DFT results

Au₅Ni (P4/mmm) by PBEsol+DMFT -> γ_el 9.060 mJ/(mol K²)
κ-Ga2O3 (Pna21) by r²SCAN -> Cv (T = 50 K) 10.5 J/(mol K), Cv (T = 100 K) 34.0 J/(mol K), Cv (T = 200 K) 71.0 J/(mol K), Cv (T = 298 K) 92.0 J/(mol K), Cv (T = 600 K) 114.5 J/(mol K), Cv (T = 1000 K) 120.5 J/(mol K); vs lab value: Ga2O3 (rhombic): heat capacity = 92.1 J/(mol K) (298 K)